ZnCd₃MgTe₅ (Cm); DFT-PBEsol; unit cell volume: 654.0 Å³; number of formula units Z: 2
Nb₂CN (R3̄m); SevenNet-0 (machine-learned potential); cell volume V (hexagonal axes, 12 atoms): 135.8 Å³
Zr3Hf (Pm-3m); PET-OMAD-S (machine-learned potential); cell volume: 88.08 Å³; number of formula units Z: 1
Hf₃GeO₈ (Cmmm); PET-OMat-S (machine-learned potential); unit cell volume: 253.4 Å³; number of formula units Z: 2